First-principles data

Formula, Symmetry, System, Functional, Remark, Result
orthorhombic IrN3F3, "P212121, no. 19", -, r2SCAN+rVV10, -, density 4.83 g/cm³; energy above competing phases -17 meV/atom; cohesive energy 4.44 eV/atom
film of InAs(110) on CaH2(001), -, -, r2SCAN+rVV10 with HSE06 band edges, -, valence offset (film less substrate) 1.93 eV; conduction offset (film less substrate) -1.91 eV
cubic SrSiO3 (strontium metasilicate), "Pm-3m, no. 221", Cl_O defect, DD-RSH-CAM, -, transition level above valence band (+1/0) 5.79 eV; transition level below conduction band (+1/0) 0.35 eV
Heusler Ru2TiSn, Fm-3m, -, r2SCAN shifted to the HSE06 gap, -, direct absorption at 589 nm 29 per μm; efficiency of an ideal solar cell 0.5 μm thick by direct absorption 21.6 %
triclinic K2AgClF6, "P-1, no. 2", -, r2SCAN + spin-orbit coupling, -, r2SCAN gap with the coupling 1.18 eV
orthorhombic Sm3SbO7, "Cmcm, no. 63", -, r²SCAN, -, energy of formation -3.17 eV per atom
HfZrO4 (HZO), "Pc, no. 7", "Sr_Hf-W_Hf, an ordered alloy", HSE, the host may rearrange around Sr_Hf–W_Hf(+3); shallow levels aren't counted, highest stable charge 3 e
rhombohedral Cd5S2Se3, "R3m, no. 160", -1% biaxial strain in the (0001) plane, vdW-DF2, -, "energy relative to the unstrained cell 1.608 meV/atom; mean in-plane stress, positive in tension -0.723 GPa"
monoclinic hafnia, "P21/c, no. 14", "F_O defect, site 4e at 0.43 0.17 0.66, in the growth that favours it most", r2SCAN with HSE06 band edges, -, formation energy with Fermi level at valence band top (charge +1) -4.36 eV; formation energy with Fermi level at valence band top (charge -1) 6.46 eV
tetragonal VMo7, "P4/mmm, no. 123", -, r²SCAN, -, bulk modulus 264 GPa
trigonal RhSF, "P3m1, no. 156", "V_S defect, in the growth that favours it most", r2SCAN+rVV10 with HSE06 band edges, further charges may be stable, formation energy with Fermi level at valence band top (charge 0) 2.71 eV; formation energy with Fermi level at valence band top (charge -1) 3.74 eV; formation energy with Fermi level at valence band top (charge -2) 5.36 eV
orthorhombic Nd3Ru2Ge2, "Pbcm, no. 57", -, r²SCAN, -, states at the Fermi level per eV per atom of its element (Nd 5d) 0.31; states at the Fermi level per eV per atom of its element (Ru 4d) 0.40; states at the Fermi level per eV per atom of its element (Ge 4s) 0.016; states at the Fermi level per eV per atom of its element (Ge 4p) 0.22
orthorhombic Ca3Ir2Si3, "Cmcm, no. 63", -, r²SCAN, -, states at the Fermi level per eV per atom of its element (Ca 3d) 0.33; states at the Fermi level per eV per atom of its element (Ir 5d) 0.44; states at the Fermi level per eV per atom of its element (Si 3p) 0.49
Ca2ScCu4Ge3, P-4m2, -, LDA, -, density of states within about 0.2 eV of the Fermi level 0.429 states/eV per atom
rhombohedral BiInF6, "R-3, no. 148", -, r²SCAN, -, bulk over shear modulus 0.80; longitudinal sound speed 2.31 km/s; transverse sound speed 1.58 km/s; mean sound speed 1.72 km/s; Debye temperature 200 K; minimum lattice thermal conductivity 0.46 W/(m K)
orthorhombic SrGeSe2, "Pmc21, no. 26", -, HSE06 + spin-orbit coupling, -, undoped Seebeck coefficient with scattering by density of states (600 K) -743 μV/K; undoped Seebeck coefficient with scattering by density of states (900 K) -567 μV/K
hexagonal GdCu3O3, "P63/mmc, no. 194", -, r²SCAN, -, volume 14.3 Å³ per atom
Ba3VO5, I4/mcm, "(110) surface, ending in 2 O over Ba2V2O4, from the bulk band edges", HSE, -, surface electron affinity 1.88 eV
monoclinic Sr5Ca3Si4, "Pm, no. 6", -, r²SCAN, -, mean Bader charge (Sr) 1.28 e; mean Bader charge (Ca) 1.29 e; mean Bader charge (Si) -2.58 e
tetragonal Be4CdTe5, "I-4m2, no. 119", "+1.6% uniaxial strain along [001], other dimensions held", HSE, -, lowest optical phonon at the zone centre (negative if imaginary) 43.01 cm⁻¹
HfNb3C4, Pm-3m, -, r²SCAN, -, energy of formation -0.75 eV per atom
tetragonal ScPtAu2, "P4/mmm, no. 123", -, SevenNet-0 (machine-learned potential), -, shear modulus (Hill average) 23.28 GPa; Young's modulus (Hill average) 66.27 GPa; elastic constant C11 169.6 GPa; elastic constant C12 139.2 GPa; elastic constant C13 122.3 GPa; elastic constant C33 183.8 GPa
orthorhombic Ta3MoC4, "Pmmm, no. 47", -, SOGGA, -, volume 10.7 Å³ per atom
triclinic NaPO3 (sodium metaphosphate), "P-1, no. 2", at 300 K, r²SCAN, -, lattice thermal conductivity within one 100 nm grain (c) 1.0 W/(m K)
monoclinic MgAg6In5, "C2/m, no. 12", -, r²SCAN, -, volume 20.2 Å³ per atom
Er2MoO6, P2/c, temperature: 300, HSE, -, lattice thermal conductivity along c at 300 K by the Boltzmann equation in HSE06 3.63 W/(m K)
WMoIrPt, Pmmm, -, HSE12, -, density of states within about 0.2 eV of the Fermi level 0.357 states/eV per atom; mean Fermi velocity 7.064 10⁵ m/s
tetragonal NaCmNb4O12, "I4/mmm, no. 139", -, r²SCAN, -, energy above hull 62 meV/atom; cohesive energy 6.54 eV/atom; density 5.71 g/cm³; net moment 0.00 μB per formula unit; formation energy with spin-orbit coupling -2.938 eV/atom
tetragonal LaTi2InC, "P4/mmm, no. 123", -, PET-OMat-S (machine-learned potential), -, bulk modulus 95 GPa
monoclinic Y3LuGa4, "Cm, no. 8", -, MACE-MPA-0 (machine-learned potential), -, energy of formation -0.66 eV per atom
CaZnSiO4·H2O, Cc, at 600 K, r²SCAN, -, cubic forces at classical thermal displacements percent of harmonic 23
VPd12Bi3, P4/mmm, -, r²SCAN, -, magnetisation 0.11 T; spin polarisation at Fermi level 23 %